First-principles data

With PET-OMat-S (machine-learned potential), we obtain for Ga4Bi3SbS8 [R-3m] a volume of the unit cell (hexagonal axes) of 1153 Å³, a number of formula units Z of 3 and a volume per atom of 24.02 Å³.

With MACE-MPA-0 (machine-learned potential), we obtain for Y3Sc3Ta2O14 [C2] a conventional cell volume (Z = 2) of 565.5 Å³.

Calculations on Ti3Fe5RuSi3 [Imm2] with r2SCAN+rVV10 yield a volume of the unit cell of 277.1 Å³ and a number of formula units Z of 2.

With r2SCAN, we obtain for Li4AmSb2 [R-3m] a volume of the conventional unit cell (hexagonal axes) of 467.0 Å³ and a number of formula units Z of 3.

Calculations on Si7Ge [P-43m] with GFN1-xTB (tight binding) yield a conventional cell volume of 178.3 Å³, a number of formula units Z of 1 and a volume per atom of 22.28 Å³.

With r2SCAN, we obtain for ZrTiNi6 [P63/mmc] a volume of the conventional unit cell of 193.6 Å³ and a number of atoms in the cell of 16.

With PBEsol, we obtain for AlCoMoNi [Pmmm] a volume of the conventional unit cell (4 atoms) of 49.61 Å³.

Calculations on SrNp2N4 [I41/amd] with r2SCAN yield a unit-cell volume (Z = 4) of 494.8 Å³.

Calculations on W2Ru5Pt [Amm2] with LDA yield a cell volume (16 atoms) of 221.2 Å³ and a volume per atom of 13.83 Å³.

With HSE06, we obtain for Rb2KCu3As2 [R-3m] a unit-cell volume (hexagonal axes, Z = 3) of 654.2 Å³ and a volume per atom of 27.26 Å³.

Calculations on Mn3PtN [P-4m2] with r2SCAN yield a unit cell volume (5 atoms) of 62.55 Å³.

Calculations on La3ScO6 [R-3] with r2SCAN+rVV10 yield a volume of the conventional unit cell (hexagonal axes) of 981.6 Å³ and a number of atoms in the cell of 60.

Calculations on Mg3CdO4 [Pm-3m] with AM05 yield a unit-cell volume of 85.24 Å³, a number of atoms in the cell of 8 and a volume per atom of 10.65 Å³.

With r2SCAN, we obtain for Ta3AgSi [P21/m] a unit cell volume (40 atoms) of 673.6 Å³ and a volume per atom of 16.84 Å³.

Calculations on Mo2Pt [C2/m] with r2SCAN yield a cell volume (Z = 10) of 462.3 Å³ and a volume per atom of 15.41 Å³.

With rev-vdW-DF2, we obtain for Mn2TlS2 [I4/mmm] a unit cell volume (Z = 2) of 177.2 Å³.